First-principles data

r²SCAN+rVV10 predicts that LiLa3Te4 (I4/mmm) has a cell volume of 526.4 Å³ and a number of formula units Z of 2. SG4 gives Hg3ZnSTe3 (R3m) a cell volume (hexagonal axes) of 732.0 Å³, a number of formula units Z of 3 and a volume per atom of 30.50 Å³. WC gives YIn2S3 (P-3m1) a cell volume (Z = 1) of 143.5 Å³. HSE06 predicts that D019 Sc3In has a cell volume (Z = 2) of 185.8 Å³. r2SCAN gives Na4HF3 (Pm-3m) a cell volume of 99.28 Å³ and a number of atoms in the cell of 8. r2SCAN predicts that Ir4Cu2B3 (Amm2) has a cell volume of 202.5 Å³ and a number of atoms in the cell of 18. HSE06 gives RbLaSeTe (R3m) a cell volume (hexagonal axes, Z = 3) of 450.6 Å³ and a volume per atom of 37.55 Å³. MS-B86bl predicts that In2PAs (Pmn21) has a cell volume of 220.5 Å³ and a number of formula units Z of 2.